First-principles data

With r²SCAN+rVV10, we obtain for BaNiPaSe4 [P21/m] a heat of formation of -1.5 eV atom⁻¹.